DFT results

Formula	Space group	Theory	Result
Ni₂Cu₃Pd₂	R3m, #160	SevenNet-0 (machine-learned potential)	unit cell volume (hexagonal axes, Z = 3) 268.5 Å³
TaMoN	R3m	DFT (LDA)	unit cell volume (hexagonal axes, Z = 3) 110.5 Å³
Zn₂SrRbKSe₄	Cm, #8	DFT (r2SCAN)	unit cell volume (Z = 2) 525.5 Å³
ZrTiMn4	R3m	DFT (r2SCAN)	unit cell volume (hexagonal axes) 277.9 Å³; number of formula units Z 3
In₂Ag₉Ba₃	Immm, #71	DFT (r2SCAN)	unit cell volume (28 atoms) 701.1 Å³
AlTlPAs	P3m1, #156	DFT (LDA)	unit cell volume (4 atoms) 96.52 Å³
K3La3USe8	R-3m	r²SCAN+rVV10	unit cell volume (hexagonal axes, Z = 3) 1504 Å³
Cd₄Se₂STe	I4̄2m, #121	DFT-PBEsol	unit cell volume 460.0 Å³; number of formula units Z 2
CuAgGe2N2O2	Pm	MACE-MPA-0 (machine-learned potential)	unit cell volume 118.4 Å³; number of atoms in the cell 8; volume per atom 14.81 Å³
Mo₃Ta₃C₄	P3m1, #156	PET-OMat-S (machine-learned potential)	unit cell volume (Z = 2) 246.5 Å³
Rh₂YGeAs	I4mm, #107	r²SCAN+SOC	unit cell volume (10 atoms) 173.5 Å³
Mn₄SeTe₃	Pmm2, #25	rev-vdW-DF2	unit cell volume 199.0 Å³; number of formula units Z 1
HfHg₂K₂I₆	C2/m, #12	r²SCAN+rVV10	unit cell volume 914.1 Å³; number of formula units Z 2; volume per atom 41.55 Å³
ScGaMgO4	R3m	DFT (LDA)	unit cell volume (hexagonal axes) 231.5 Å³; number of atoms in the cell 21
CsInTe2	C2/c	DFT (r2SCAN)	unit cell volume 2847 Å³; number of formula units Z 16
Ca₃C₃S	P2₁, #4	DFT (r2SCAN)	unit cell volume 240.0 Å³; number of formula units Z 2